Calculated properties

r2SCAN+rVV10 gives MgAl2Se2S2 (R-3m) an avg. Bader vol. (Mg) of 5.6 Å^3, an avg. Bader vol. (Al) of 6.0 Å^3, an avg. Bader vol. (Se) of 38.1 Å^3 and an avg. Bader vol. (S) of 31.5 Å^3.

HSE06+SOC predicts that holes in epsilon-InSe (P-6m2) has a Seebeck coefficient at 300 K and a carrier concentration of 1e+18 cm⁻³ of 419 μV K⁻¹, a Seebeck coefficient at 300 K and a carrier concentration of 1e+19 cm⁻³ of 228 μV K⁻¹ and a Seebeck coefficient at 300 K and a carrier concentration of 1e+20 cm⁻³ of 78 μV K⁻¹.

r2SCAN meta-GGA predicts that Pu2TcPt3Si4 (P-4m2) has a Bader partial charge averaged over Pu sites of 1.54 e, a Bader partial charge averaged over Tc sites of -0.49 e, a Bader partial charge averaged over Pt sites of -1.91 e and a Bader partial charge averaged over Si sites of 0.79 e.

r2SCAN meta-GGA predicts that Ba2CaSbO6 (R-3) has a D(EF) with spin-orbit interaction of 0.54 per eV per atom.

DFT (PBEsol) predicts that YPd2Al (P63/mmc) (P = 6 GPa) has a lowest zone-centre optic mode frequency (negative when imaginary) of 82.14 cm-1.

HSE06 hybrid DFT gives alpha-krypton difluoride (I4/mmm) a calculated min. direct gap of 5.10 eV.

r2SCAN shifted to the HSE06 gap gives Ac2IrO6 (P21/c) a calculated absorption onset relative to the band gap of 0.15 eV, a photon energy at which the direct absorption coefficient reaches 10 μm⁻¹ of 2.25 eV, an α_dir(589 nm) of 0.67 per μm and a theoretical maximum power conversion efficiency of a 0.5 μm thick solar cell from direct absorption of 18.8 %.

DFT (PBEsol) gives Mn2NbAl (Fm-3m) a bulk modulus B0 of 208 GPa.

r2SCAN meta-GGA gives Gd2GaGe (Amm2) a gallium 4p occupation number per atom of 2.2, an EF-referenced center of mass of the occupied Ga 4p partial DOS of -2.20 eV, a germanium 4s occupation number per atom of 1.3, an EF-referenced center of mass of the occupied Ge 4s partial DOS of -8.64 eV, a germanium 4p occupation number per atom of 3.0 and an EF-referenced center of mass of the occupied Ge 4p partial DOS of -2.50 eV.

HSE06+SOC gives holes in PdSeO3 (P21/m) a Seebeck coefficient at 300 K and a carrier concentration of 1e+18 cm⁻³ of 616 μV K⁻¹, a Seebeck coefficient at 300 K and a carrier concentration of 1e+19 cm⁻³ of 419 μV K⁻¹, a Seebeck coefficient at 300 K and a carrier concentration of 1e+20 cm⁻³ of 228 μV K⁻¹ and a Seebeck coefficient at 300 K and a carrier concentration of 1e+21 cm⁻³ of 78 μV K⁻¹.

DFT-LDA predicts that titanium carbide (TiC) (P63/mmc) has a DOS near EF (about ±0.2 eV) of 0.264 states/eV per atom and an average vF of 4.218 10⁵ m/s.

MACE-MPA-0 (machine-learned potential) gives WPt12Cu3 (P4/mmm) a second-order elastic constant C44 of 106.2 GPa and a VRH Poisson's ratio of 0.340.

MACE-MPA-0 (machine-learned potential) predicts that CaMgGe2Al (I-4m2) has a bulk modulus B0 of 49 GPa.

r2SCAN meta-GGA gives Zr3NiAl3Si2 (P-62m) an avg. Bader vol. (Zr) of 14.8 Å^3, an avg. Bader vol. (Ni) of 23.6 Å^3, an avg. Bader vol. (Al) of 9.6 Å^3 and an avg. Bader vol. (Si) of 25.5 Å^3.

r2SCAN+U gives Fe4OF7 (Cc) an E_hull of 38 meV per atom and a mass density of 4.32 g/cm^3.

r2SCAN meta-GGA gives Sc2Ni3Si5 (Cmc21) a ⟨ε2^inter⟩ (800–2500 nm) of 32.

SG4 predicts that PtAu (P63/mmc) has a DOS near EF (about ±0.2 eV) of 0.599 states/eV per atom, an average vF of 6.144 10⁵ m/s and an energy relative to the CuPt-type phase of 17.36 meV per atom.

r2SCAN meta-GGA predicts that MnNi2Ir (P4/mmm) has a real dielectric function ε1(633 nm) of -1.6 and an Im(ε) at 633 nm of 31.

r2SCAN meta-GGA gives Tb4N2Se3 (C2/m) a principal EFG component Vzz at the N site of -2.02 ×10²¹ V/m², an EFG asymmetry parameter η at the N site of 0.23, a N quadrupolar coupling constant CQ (absolute value) of 1.00 MHz and a highest nuclear quadrupole resonance frequency of nitrogen of 0.806 MHz.

DFT (PBEsol) gives double perovskite strontium aluminum tantalate (under uniaxial strain of -2.4% in the [001] direction) (remark: without LO-TO splitting) a highest optical phonon frequency at Γ of 882 cm-1.

r2SCAN+rVV10 with HSE06 band edges predicts that R3m InSe(0001) on R-3m Tl2O(0001) has a VBM of InSe relative to Tl2O of -0.49 eV and a CBM of InSe relative to Tl2O of -0.33 eV.

r2SCAN+U gives Mn4SnO8 (C2/m) a relative change in magnetic moment per unit volumetric strain, (dM/M)/(dV/V) of 0.11 and a modulus of hydrostatic compression of 56.7 GPa.

r2SCAN+rVV10 predicts that CsAgCu2I4 (I222) has an E_hull of 75 meV per atom, a cohesive energy of 2.80 eV/atom, a mass density of 4.86 g/cm^3 and a spin-orbit-corrected formation energy per atom of -0.530 eV/atom.

WC predicts that TaNbP2O10 (Amm2) has a volume of 13.5 Å^3/atom.

r2SCAN meta-GGA predicts that BaPdIn6 (P4/mmm) has a plasma frequency ωp of 5.11 eV, a Fermi velocity vF (rms) of 9.42 ×10⁵ m/s, a ρ0λ product of 18.2 ×10⁻¹⁶ Ω m², a lowest plasma frequency ωp of 3.40 eV, an ωp,max of 5.79 eV and a product of bulk resistivity and mean free path (ρ0λ) along the optimal axis of 14.3 ×10⁻¹⁶ Ω m².

r2SCAN+U gives Ca3ZnMnO6 (R-3c) (calculated at 600 K) a median mean free path (MFP) of heat-conducting phonons of 5.4 nm, a κ-weighted median phonon speed of 3.5 km s⁻¹ and a median τ of heat-carrying phonons of 1.4 ps.

r2SCAN meta-GGA predicts that the 99Ru Mössbauer resonance in YRu4As12 (Im-3) has a chemical isomer shift of Ru relative to ruthenium metal of -0.36 mm/s, an eQV_zz(Ru) of 0.60 mm/s, a principal EFG component Vzz at the Ru site of 7.73 ×10²¹ V/m² and an EFG asymmetry parameter η at the Ru site of 0.00.

AMSET without the carriers' screening of phonons (r2SCAN's bands fitted to HSE06's, with spin-orbit coupling) predicts that orthorhombic Sb2Se3 (Pnma) (temperature: 600, bands: hse06, carriers: electrons, doping: 19) has an AMSET-calculated electron mobility μe at 600 K of 20 cm2/V·s, an AMSET-calculated n-type mobility at 600 K along the axis with the second-highest mobility of 10 cm2/V·s, a ratio of POP to total scattering rate for electrons in the pristine crystal at T = 600 K of 93 %, an inverse electron lifetime due to polar phonons in the impurity-free crystal at 600 K of 185.4 per ps, an AMSET-calculated mobility at 600 K for an electron concentration of 10¹⁹ cm⁻³ of 20 cm2/V·s and an AMSET n-type conductivity at 600 K for n = 10¹⁹ cm⁻³ of 32 S/cm.

r2SCAN meta-GGA predicts that Sc2Fe3Ru (R-3m) has a minimum Fe–Fe interatomic distance of 2.50 Å, a nearest-neighbour bond length d(Fe–Ru) of 2.54 Å and a nearest-neighbour bond length d(Sc–Ru) of 2.94 Å.

r2SCAN+rVV10 gives K2UPu2Se6 (C2/m) an electron mass parallel to the b-axis of 1.8 m_e and an electron effective mass along [100] of 2.3 m_e.

r2SCAN meta-GGA gives Sc2Zn3Ge3 (Pmmm) a scandium 3d occupation number per atom of 2.3, an EF-referenced center of mass of the occupied Sc 3d partial DOS of -2.40 eV, a zinc 3d occupation number per atom of 10, an EF-referenced center of mass of the occupied Zn 3d partial DOS of -7.74 eV, a germanium 4s occupation number per atom of 1.6 and an EF-referenced center of mass of the occupied Ge 4s partial DOS of -8.80 eV.

r2SCAN meta-GGA predicts that Sr(BrO3)2·H2O (C2/c) has a maximum phonon frequency of 3659 cm-1 and a highest Γ-point LO phonon wavenumber of 3659 cm-1.